Calculated properties

[PBEsol on HSE06 bands + SOC] B3NP2 (Imm2), -3% uniaxial strain along [010] (remark: doubtful): hole mobility μh at 300 K (averaged over directions) = 720.4 cm² V⁻¹ s⁻¹, 300 K mobility of holes averaged over directions perpendicular to the stress = 1035 cm² V⁻¹ s⁻¹